Task: estimate the DFT-HSE06 result for AlAg2LaMg [I-4m2, No. 119].
Answer: cell volume 229.3 Å³, number of formula units Z 2 and volume per atom 22.93 Å³

Task: estimate the r2SCAN-L result for Bi4Hf4Cd3Mg [Amm2, No. 38].
Answer: cell volume 596.9 Å³ and number of atoms in the cell 24

Q: What does revTPSS give for α-Ti [P63/mmc]?
A: The cell volume is 33.92 Å³ and the number of atoms in the cell is 2.

Task: estimate the DFT-HSE06 result for chalcopyrite cadmium germanium diarsenide.
Answer: cell volume (16 atoms) 405.3 Å³